Simulation summary

With DFT (LDA), we obtain for HgCa2O3 (P-3m1) an effective mass of electrons of 0.36 m0.

Calculations on TeAsCl (P3m1) with HSE06+D3 (remark: doubtful: two programs disagree under rev-vdW-DF2) yield an effective mass of electrons of 0.20 m0.